## Ta4In7F24 [P-1]
r2SCAN+rVV10 results
total magnetization per formula unit: 0.00 Bohr magnetons

## RbPt4Ge2 [R-3m]
r²SCAN results
total magnetization per formula unit: 0.00 Bohr magnetons

## Cd4Te2SeS [Pc]
r2SCAN+rVV10 results
total magnetization per formula unit: 0.00 Bohr magnetons

## V3NiS6 [P-1]
r²SCAN results
total magnetization per formula unit: 3.0 Bohr magnetons

## CeO [Fm-3m]
r²SCAN results
remark: the magnetic order is undecided
total magnetization per formula unit: 0.00 Bohr magnetons

## Ir3Ce [R-3m]
GGA-PBE results
total magnetization per formula unit: 0.00 Bohr magnetons

## Ba17Ca9LaO27 [P3m1]
PBE0 results
total magnetization per formula unit: 0.00 Bohr magnetons

## K2SeS2 [Cmc2_1]
r2SCAN+rVV10 results
total magnetization per formula unit: 0.00 Bohr magnetons

## ThCr2Si2-type Cu2BaS2
r²SCAN results
total magnetization per formula unit: 0.00 Bohr magnetons

## OsLuH6 [R-3m]
DFT-LDA results
total magnetization per formula unit: 0.00 Bohr magnetons

## WSrBa2O6 [C2/m]
r²SCAN results
total magnetization per formula unit: 0.00 Bohr magnetons

## CuVOSe [Pmm2]
GGA-PBEsol results
remark: another spin order may be lower
total magnetization per formula unit: 1.70 Bohr magnetons

## Fe3Al2Si [P-3m1]
r²SCAN results
total magnetization per formula unit: 0.00 Bohr magnetons

## AlCo2La2As [P4mm]
PW91 results
remark: another spin order may be lower
total magnetization per formula unit: 0.96 Bohr magnetons

## Ti15GaO32 [P-4m2]
GGA-PBEsol results
total magnetization per formula unit: 0.00 Bohr magnetons

## NiLu2GeF2 [P3m1]
HSE results
total magnetization per formula unit: 0.00 Bohr magnetons

## marcasite-type ruthenium diarsenide
r²SCAN results
total magnetization per formula unit: 0.00 Bohr magnetons

## Mo2Cr2N3 [P6_3/mmc]
r²SCAN results
total magnetization per formula unit: 0.00 Bohr magnetons

## PdNiBa3 [R3m]
r2SCAN+rVV10 results
total magnetization per formula unit: 0.58 Bohr magnetons

## Co2La2GeSi [P4mm]
r²SCAN results
total magnetization per formula unit: 0.00 Bohr magnetons

## Bi2ZnMgCa [P3m1]
r²SCAN results
total magnetization per formula unit: 0.00 Bohr magnetons

## CrFeCoSn [F-43m]
DFT-LDA results
remark: another spin order may be lower
total magnetization per formula unit: 3.01 Bohr magnetons

## Ag3V4LuO12 [C2/m]
r²SCAN results
total magnetization per formula unit: 0.00 Bohr magnetons

## TiKS2 [R-3m]
GGA-PBE results
remark: other calculations of this phase find no net moment
total magnetization per formula unit: 0.96 Bohr magnetons

## NiIn2O4 [Fd-3m]
GGA-PBEsol results
remark: another spin order may be lower
total magnetization per formula unit: 2.00 Bohr magnetons

## TaMgB4 [P6/mmm]
r²SCAN results
total magnetization per formula unit: 0.00 Bohr magnetons

## RhCoMo6 [Pm-3]
BLYP results
remark: another spin order may be lower
total magnetization per formula unit: 1.57 Bohr magnetons

## Al5Ga2Ru6Li4 [I4/mmm]
r2SCAN+rVV10 results
total magnetization per formula unit: 0.00 Bohr magnetons

## ZnMnO2 [P-6m2]
DFT-LDA results
remark: not the ground state
total magnetization per formula unit: 4.81 Bohr magnetons

## Bi4Te3 [P-3m1]
r2SCAN+rVV10 results
total magnetization per formula unit: 0.00 Bohr magnetons

## CuBeO2 [I-42d]
vdW-DF-cx results
remark: another spin order may be lower
total magnetization per formula unit: 1.00 Bohr magnetons

## Cs2SnI6O18 [R-3]
r²SCAN results
total magnetization per formula unit: 0.00 Bohr magnetons